Calculated properties

| Formula | Symmetry | Functional | Width of hyperbolic range [eV] | Mean interband ε2 from 800 to 2500 nm |
|---|---|---|---|---|
| Pd8SnP2 | C2/m | DFT (r2SCAN) | 0.00 | 36 |
| CaCu5Si2 | Immm | DFT (r2SCAN) | 0.00 | 28 |
| Mg-Ni-Ir compound Mg8NiIr2 | C2/m, no. 12 | DFT (r2SCAN) | 0.00 | 37 |
| Hf-Zr-Ag compound Hf2ZrAg | P4/mmm, no. 123 | DFT (r2SCAN) | 0.00 | 42 |
| Y2Rh3GaSi4 (yttrium rhodium gallium silicide) | P-4m2, no. 115 | DFT (r2SCAN) | 0.00 | 32 |
| hexagonal iron monostannide | - | DFT (r2SCAN) | 0.00 | 37 |
| Y-Rh-Au compound Y4Rh2Au | R-3m, no. 166 | DFT (r2SCAN) | 0.00 | 31 |
| Sr-Mg-In compound SrMg2In3 | P6_3/mmc, no. 194 | DFT (r2SCAN) | 0.00 | 67 |
| PdTe2 | Cmc21 | r2SCAN+rVV10 | 0.00 | 46 |
| Mg2Zn5 | Ibam | DFT (r2SCAN) | 0.00 | 62 |
| Ba-Ag-Au compound Ba4Ag3Au | Pmm2, no. 25 | DFT (r2SCAN) | 0.00 | 22 |
| Th-Pd-Al compound ThPdAl | P-62m, no. 189 | DFT (r2SCAN) | 0.00 | 41 |
| MnCoB2 (manganese cobalt boride) | Pmc2_1, no. 26 | DFT (r2SCAN) | 0.00 | 37 |
| Mg2Cu3Ge (magnesium copper germanide) | P6_3/mmc, no. 194 | DFT (r2SCAN) | 0.00 | 24 |
| Mg-Pd-Ga compound Mg5Pd2Ga5 | C2/m, no. 12 | DFT (r2SCAN) | 0.00 | 51 |
| Sr-La-Ag compound SrLaAg2 | P4/mmm, no. 123 | DFT (r2SCAN) | 0.00 | 26 |